Computed values

* Li1 N2 Ta1 (space group R-3m, no. 166): r2SCAN unit cell volume (hexagonal axes, Z = 3) 125.0 Å³
* LaPtAuSi2 (space group P4/nmm): r2SCAN volume of the unit cell 189.2 Å³, number of atoms in the cell 10, volume per atom 18.92 Å³
* Ba2 O6 Pb1 Sn1 (space group Fm-3m, no. 225): PBEsol cell volume V 594.2 Å³, number of formula units Z 4
* Ru3RhSn8 (space group P422): HSEsol+SOC volume of the conventional unit cell 225.9 Å³, number of atoms in the cell 12, volume per atom 18.83 Å³
* S3 Se1 Sn2 (space group C2/m, no. 12): rVV10 unit cell volume 599.3 Å³, number of atoms in the cell 24
* SiMoO5 (space group C2/c): SCAN+rVV10 unit cell volume (Z = 4) 342.0 Å³
* ZnTe (space group P63mc): SevenNet-l3i5 (machine-learned potential) volume of the unit cell 237.0 Å³, number of atoms in the cell 8, volume per atom 29.62 Å³
* B2 Co2 La1 O3 Y2 (space group I4/mmm, no. 139): PET-OMat-S (machine-learned potential) volume of the unit cell (Z = 2) 251.6 Å³
* Mo7 Nb8 O32 Sb1 (space group Fmm2, no. 42): HSE06 cell volume 2300 Å³, number of formula units Z 4
* GaN (space group P42/mnm): MACE-MPA-0 (machine-learned potential) volume of the unit cell (8 atoms) 97.14 Å³
* Ag1 Br1 O1 Pb1 (space group P4/nmm, no. 129): r2SCAN+rVV10 unit cell volume 211.4 Å³, number of atoms in the cell 8
* Au1 Ga2 La1 (space group R-3m, no. 166): PBEsol unit-cell volume (hexagonal axes, 12 atoms) 257.3 Å³
* Ru1 Se2 (space group Pa-3, no. 205): r2SCAN volume of the unit cell (12 atoms) 212.9 Å³
* Au2 Sb1 Sn1 (space group Fd-3m, no. 227): r2SCAN volume of the unit cell (64 atoms) 1478 Å³, volume per atom 23.09 Å³
* 36H-SiC (space group P3m1, no. 156): PBEsol+D3(BJ) volume of the unit cell 732.7 Å³, number of atoms in the cell 72
* H1 O1 Rb1 (space group Cmcm, no. 63): PET-MAD-S 1.6+D3(BJ) (machine-learned potential) unit cell volume 194.5 Å³, number of atoms in the cell 12, volume per atom 16.21 Å³
* NbPd6Cu (space group Amm2): HSE06 volume of the unit cell (48 atoms) 709.9 Å³
* Ga4 S1 Se7 Tl4 (space group P3m1, no. 156): r2SCAN+D3(BJ) unit cell volume 433.5 Å³, number of atoms in the cell 16
* Cu2 Ni1 O2 (space group P-3m1, no. 164): r2SCAN conventional cell volume 48.89 Å³, number of formula units Z 1
* chalcopyrite ZnGeAs2 (space group I-42d): PET-MAD-S 1.6 (machine-learned potential) cell volume (Z = 4) 361.7 Å³
* B3 Li2 N1 O4 (space group Cmc21, no. 36): r2SCANh volume of the unit cell 265.6 Å³, number of atoms in the cell 40
* Lu2 S2 Se1 (space group P-3m1, no. 164): PBE+D3(BJ) unit cell volume (5 atoms) 150.8 Å³, volume per atom 30.16 Å³
* Mg2 S3 Se1 Zn2 (space group P3m1, no. 156): r2SCAN conventional cell volume (8 atoms) 175.3 Å³, volume per atom 21.91 Å³
* Cs1 H2 I1 (space group Pmmn, no. 59): PBEsol+D3(BJ) volume of the unit cell 214.5 Å³, number of atoms in the cell 8